| Formula | Space group | System | Theory | Remark | Result | experiment |
|---|---|---|---|---|---|---|
| AgCd2AlTe4 | I-42m | - | PBEsol | - | Θ_D (elastic) 175.1 K | - |
| tetragonal Cd2SiS4 | I-42m | - | SevenNet-0+D3(BJ) (machine-learned potential) | - | E_f -0.73 eV per atom | - |
| CsRbCdSn | P21/m | - | r²SCAN | - | formation energy relative to the convex hull 0.0 meV/atom; atomization energy per atom 1.73 eV per atom; volumetric mass density 4.21 g/cm³; energy of formation including the spin-orbit interaction -0.291 eV per atom | - |
| rock-salt PrN | Fm-3m | - | r²SCAN with spin–orbit coupling | The undoped crystal's own electrons and holes change the coefficient by 10 μV/K or more up to 10¹⁹ per cm³ at 300 K, up to 10²⁰ at 600 K and up to 10²⁰ at 900 K, and the second set's often at heavier doping and lower temperature too. Those values, of which some even have their sign reversed, hang on the gap, and on giving electrons and holes the same relaxation time. r2SCAN usually makes a gap too narrow. In the DFT code and without spin-orbit coupling, HSE06 gives these bands a gap of 0.54 eV | undoped thermopower S at room temperature with relaxation time inversely proportional to the DOS -124 uV/K; undoped thermopower S at 600 K with relaxation time inversely proportional to the DOS -96 uV/K; undoped thermopower S at 900 K with relaxation time inversely proportional to the DOS -86 uV/K | - |
| rhombohedral Co5PdNi2 | R3m | pressure: 15 GPa | PBEsol | - | volume 10.4 A^3/atom | - |
| BaCaZnP2 | Cmc21 | - | r²SCAN+rVV10 | - | formation energy relative to the convex hull 0.0 meV/atom; atomization energy per atom 3.81 eV per atom; volumetric mass density 4.13 g/cm³ | - |
| tetragonal ScTi2GaC | P4/mmm | - | r²SCAN | - | per-atom electron population of the occupied Ga(4p) states 2.7; occupied Ga 4p band center relative to the Fermi level -2.21 eV; per-atom electron population of the occupied C(2p) states 3.4; occupied C 2p band center relative to the Fermi level -3.51 eV | - |
| C40 CrSi2 | P6222 | (10-10) surface, ending in half a plane of Si over Cr, from the bulk band edges | HSE06 | - | surface ionization potential (IP) 4.63 eV | - |
| BaLaAg2 | Pmn21 | - | r²SCAN | - | unscreened plasma energy of the conduction electrons 2.50 eV; smallest eigenvalue of the unscreened plasma frequency tensor 2.19 eV; lowest plasmon energy ħω_pl 9.36 eV; Q_LSP (−ε′/ε″) at 633 nm 0.32; solar-weighted absorptance of an optically thick sample 42 %; daylight transmittance of a 10 nm film 40 % | - |
| P-3m1 Ag2F(10-10) on R3m BaTiO3(11-20) | - | - | r²SCAN+rVV10 with HSE06 band edges | this method failed a lab check: a barrier's change between two metals on one substrate | electron injection barrier 1.77 eV; hole injection barrier 1.89 eV | - |
| rhombohedral ordered Hg0.2Cd0.8Se | R3m | - | r²SCAN with spin–orbit coupling | The undoped crystal's own electrons and holes change the coefficient by 10 μV/K or more up to 10¹⁸ per cm³ at 600 K and up to 10¹⁹ at 900 K, and the second set's often at heavier doping and lower temperature too. Those values, of which some even have their sign reversed, hang on the gap, and on giving electrons and holes the same relaxation time. r2SCAN usually makes a gap too narrow. HSE06 gives these bands a gap of 0.86 eV | intrinsic S_aa(300 K) -543 uV/K; intrinsic S_aa(600 K) -293 uV/K; intrinsic S_aa(900 K) -207 uV/K; S_c (undoped, 300 K) -734 uV/K; S_c (undoped, 600 K) -383 uV/K; S_c (undoped, 900 K) -268 uV/K | - |
| zinc-blende InSb | F-43m | - | r²SCAN | - | EPC constant λ at a p-type doping level of 0.1 holes/atom (r2SCAN) 0.29; logarithmic average frequency of the Eliashberg function α²F(ω) from r2SCAN with 0.1 doped holes per atom 8.0 meV; superconducting T_c from an anisotropic r2SCAN calculation at a hole concentration of 0.1 per atom 0.0 K; SC transition temperature (r2SCAN, hole-doped, 0.1 h⁺/atom) 0.0 K | InSb (like A5): superconducting temperature 4.8 K (metastable, quenched from 170 kbar into liquid N2) |
| orthorhombic HoNiGa2 | Cmcm | - | r²SCAN | - | per-atom electron population of the occupied Ho(5d) states 2.2; occupied Ho 5d band center relative to the Fermi level -2.57 eV; per-atom electron population of the occupied Ni(3d) states 8.8; occupied Ni 3d band center relative to the Fermi level -1.99 eV; per-atom electron population of the occupied Ga(4s) states 1.1; occupied Ga 4s band center relative to the Fermi level -6.68 eV | - |
| hexagonal LaPdIn | P-6m2 | - | r²SCAN | - | E_f -0.78 eV per atom | - |
| cubic AgTi4Se8 | F-43m | - | HSE06 | - | theoretical minimum direct energy gap 0.40 eV | - |
| AlAs0.75P0.25–Ge heterointerface, (110) orientation, at the in-plane lattice constant of Ge | - | - | HSE06 with spin–orbit coupling | this method failed a lab check: barrier for electrons | CBM of Ge relative to AlAs0.75P0.25 0.0752 eV | - |